Compound  Symmetry  Functional  (ρλ)_max (worst transport axis) [×10⁻¹⁶ Ω m²]
Sc6Cu5Zn  #65  r2SCAN  12.6